Calculated properties

compound & symmetry & functional & remark & result \\
\hline
Ca$_2$Cu$_7$Zn$_3$ & P2/m & r2SCAN & - & unit cell volume 184.6 Å³; number of formula units Z 1; volume per atom 15.38 Å³ \\
NaScSe$_2$ & I4$_1$/amd & PBE & - & volume of the unit cell 367.1 Å³; number of atoms in the cell 16; volume per atom 22.95 Å³ \\
AlGaP$_2$ & P$\bar{4}$m2 & PBE+D3(BJ) & - & volume of the unit cell 80.87 Å³; number of formula units Z 1 \\
YScCuIn & F$\bar{4}$3m & r2SCAN & - & cell volume V (16 atoms) 352.4 Å³ \\
AlPSiS & P3m1 & PET-OMat-S+D3(BJ) (machine-learned potential) & - & unit cell volume (4 atoms) 81.22 Å³ \\
Ag$_2$Na$_2$Cl$_3$Br & Pmm2 & PBE & - & conventional cell volume (8 atoms) 188.4 Å³; volume per atom 23.55 Å³ \\
SrCaVMoO$_6$ & P2$_1$ & r2SCAN+U & - & unit-cell volume (Z = 2) 237.2 Å³; volume per atom 11.86 Å³ \\
Si$_5$C & Imm2 & PET-OMat-S (machine-learned potential) & - & volume of the unit cell 198.0 Å³; number of atoms in the cell 12; volume per atom 16.50 Å³ \\
MnFeSn$_2$ & P4/mmm & PBEsol & not the ground state & unit-cell volume (Z = 1) 63.12 Å³ \\
Ag2CrF5 & Immm & r2SCAN+U & - & unit cell volume (16 atoms) 217.1 Å³ \\
Mg$_3$ZnO$_4$ & C2/m & TM & - & volume of the conventional unit cell 151.1 Å³; number of formula units Z 2 \\
GeSiCSn & R3m & LDA & - & unit cell volume (hexagonal axes) 203.9 Å³; number of atoms in the cell 12 \\